Calculated properties

## Tb3Ga5 [Pnma]
DFT-r2SCAN results
formation energy from the elements: -0.75 eV/atom